Calculated properties

CaNi2Al9 (I41/amd) was studied in r2SCAN, where its width of the energy range where the principal components of Re ε differ in sign equals 0.00 eV and its avg. Im ε_inter for λ from 800 to 2500 nm equals 75.
Within r2SCAN, PtRu2Zr3 (P4/mmm, tetragonal) is found to have a width of the energy range where the principal components of Re ε differ in sign of 0.00 eV and an avg. Im ε_inter for λ from 800 to 2500 nm of 37.
Within r2SCAN, CHf2InSc (P4/mmm, tetragonal) is found to have a width of the energy range where the principal components of Re ε differ in sign of 0.00 eV and an avg. Im ε_inter for λ from 800 to 2500 nm of 5.7.
Within r2SCAN, Ba2PdAg (P4/mmm) is found to have a width of the energy range where the principal components of Re ε differ in sign of 0.00 eV and an avg. Im ε_inter for λ from 800 to 2500 nm of 4.4.
Within r2SCAN, HfNbTiZr (P4mm, tetragonal) is found to have a width of the energy range where the principal components of Re ε differ in sign of 0.00 eV and an avg. Im ε_inter for λ from 800 to 2500 nm of 50.
Within r2SCAN, As2Ni4Sr (Cmmm, orthorhombic) is found to have a width of the energy range where the principal components of Re ε differ in sign of 0.00 eV and an avg. Im ε_inter for λ from 800 to 2500 nm of 28.
Within r2SCAN, ZrAg4Zn5 (P4/mmm) is found to have a width of the energy range where the principal components of Re ε differ in sign of 0.00 eV and an avg. Im ε_inter for λ from 800 to 2500 nm of 46.
Au6SiSr2Zn (R-3m, rhombohedral) was studied in r2SCAN, where its width of the energy range where the principal components of Re ε differ in sign equals 0.00 eV and its avg. Im ε_inter for λ from 800 to 2500 nm equals 30.